Calculated properties

Crystal  Symmetry  System  observed  Method  Remark  Result
tetragonal FeAsO4  I4_1md, #109  -  FeAsO4 (monoclinic, P21/c): density = 4.32 g/cm³ (single crystal, specific gravity)  r²SCAN+U  -  ρ_calc 5.47 g/cm^3; energy relative to competing phases 61 meV atom⁻¹
monoclinic K2P2O5F2  C2/c, #15  -  -  r²SCAN, of the electrons alone, at long wavelengths  -  double refraction 0.034; index of refraction 1.467
rhombohedral Fe3CoO6  R32, #155  -  -  r²SCAN  -  highest magnetic moment on any atom 3.77 μ_B
ErS2  I4/mmm  -  -  r²SCAN  -  ρ_calc 6.66 g/cm^3; energy relative to competing phases 134 meV atom⁻¹; total density of states (TDOS) at E_F 0.13 per eV per atom
L12 Pd3Ti  -  -  -  PET-OMAD-S (machine-learned potential)  -  bulk modulus B_0 189 GPa
cubic CaSr3O4  Pm-3m, #221  -  -  rigid-ion Morse (force field)  -  enthalpy of mixing ΔH_mix from the Fm-3m end members SrO and CaO 39.70 meV atom⁻¹
orthorhombic SnSrO3  Pnma, #62  -  -  r²SCANh  -  net magnetization 0.00 Bohr magnetons per atom
Sn3Mo4Te8Cl6  P312  -  -  r²SCAN+rVV10 with independent particles and HSE06's gap  -  IPA optical dielectric constant 9.44; polarization-dependent absorption edge shift 0.78 eV; theoretical maximum solar cell efficiency for a film 500 nm thick 27.0 %; absorption coefficient at 589 nm 14.27 per μm
monoclinic NbNiBiO5  Pm, #6  -  -  HSE  -  calculated smallest direct gap 3.05 eV
cubic Li4H  Pm-3m, #221  -  -  phonons alone in PBEsol, at 300 K  -  300 K mean free path of conduction electrons 5.3 nm
tetragonal TlCsClI  P4mm, #99  -  -  PET-OMat-S (machine-learned potential)  -  stiffness matrix element C44 1.33 GPa
hexagonal Pt2CaB  P6_222, #180  -  -  r²SCAN  -  formation energy -0.87 eV per atom
Ca3Ga2Ge  Cmcm  -  -  r²SCAN+rVV10  -  net magnetization 0.00 Bohr magnetons per atom
rhombohedral Ag4SrAs2  R-3m, #166  -  -  r²SCAN  -  cell volume per atom 21.0 A^3/atom
orthorhombic WO2F2  Pmc2_1, #26  -  -  HSE06+D3  -  calculated smallest direct gap 4.94 eV; ρ_calc 4.47 g/cm^3; energy relative to competing phases 54 meV atom⁻¹
CaCl2  Fm-3m  -  CaCl2 (deformed rutile, Pnnm): static permittivity = 10.5  GGA-PBEsol  -  static dielectric constant ε_0 9.8
orthorhombic TaNdO4  Pnma, #62  -  -  r²SCAN+rVV10  -  ρ_calc 8.02 g/cm^3
tetragonal HgTa7S2  P4/mmm, #123  -  -  r²SCAN+rVV10  -  net magnetization 0.00 Bohr magnetons per atom
rhombohedral Ir2Li3  R-3m, #166  -  -  r²SCAN  -  e-ph-limited resistivity at 300 K, minimised over current direction 6.49 μΩ cm; ratio of the largest to the smallest principal resistivity 33.26; electrical resistivity due to phonon scattering at 77 K, calculated with Ziman's formula and the r2SCAN functional 1.55 μΩ cm; temperature coefficient of the phonon-limited resistivity at 300 K in r2SCAN 0.366 % per K; electron transport lifetime τ_tr at 300 K (Drude model, r2SCAN) 11.6 fs; r2SCAN plasma frequency 6.64 eV
trigonal NbSiC2  P3m1, #156  -  -  GGA-PBEsol  doubtful: the average over energy may be far from the value at the Fermi level itself, and can even change the other way  density of states N(E) averaged over approximately E_F ± 0.2 eV 0.385 states/eV per atom
α-GeTe  R3m  -3% uniaxial strain along [1-100]  -  SevenNet-l3i5 (machine-learned potential)  -  strain energy per atom 4.198 meV atom⁻¹; uniaxial stress (tension positive) -1.528 GPa
trigonal Mo3Rb2Se7  P321, #150  -  -  r²SCAN  -  calculated energy gap 0.18 eV
monoclinic GaIn3Te2Se2  C2, #5  -  -  GGA-PBEsol  -  average distance from In to its 4 nearest neighbors 3.122 Å
rhombohedral Zr3PtPb4O12  R3c, #161  thallium substituting for lead  -  r²SCAN  -  defect Huang-Rhys factor S 32.3
monoclinic Li4RbBr5  P2_1, #4  -  -  r²SCAN+rVV10  -  calculated energy gap 5.09 eV
cubic InFeRh2  Fm-3m, #225  -  -  r²SCAN  -  ρ_calc 10.46 g/cm^3; energy relative to competing phases 18 meV atom⁻¹; atomisation energy per atom 4.84 eV per atom; total density of states (TDOS) at E_F 1.02 per eV per atom
cubic Ir3Cu  Pm-3m, #221  -  -  GGA-PBEsol  -  formation energy 0.23 eV per atom
rhombohedral HgBr2  R-3m, #166  -  HgBr2 (Cmc21): band gap = 3.5 eV (end member of Hg(BrxI1-x)2)  r²SCAN+D4  -  calculated energy gap 2.02 eV
perovskite NbCaO3  -  -  -  PBEsol+DMFT at 600 K  -  minimum of the magnetic-ion character at the VBM and at the CBM (DMFT, 0 if gapless or if the gap is set by a wide band) 0.0 %
monoclinic TiPbBa2O6  Cm, #8  -  -  GGA-PBE  -  unit cell dimension a 8.298 Å; unit cell dimension b 8.298 Å; c 4.366 Å
tetragonal Ga2CdPdSr  P4/nmm, #129  (100) surface plane, 4.4 Å film  -  GGA-PBEsol  -  work function 3.14 eV
tetragonal Cd4MgO5  I-4m2, #119  -  -  PET-OMat-S (machine-learned potential)  -  minimum optical phonon frequency ω_min at the Γ point (imaginary modes negative) 51.35 1/cm